First-principles data

- Fe9Co7 (Pm-3m, no. 221), (110) face, slab: large: learned potential, on a structure that it relaxed and DFT didn't N adsorption energy from a machine-learned potential (geometry optimized with that potential, not DFT) -0.67 eV, O adsorption energy from a machine-learned potential (geometry optimized with that potential, not DFT) -0.72 eV, E_ads(N) − E_ads(O) from an MLIP (MLIP-relaxed structure, no DFT relaxation) 0.058 eV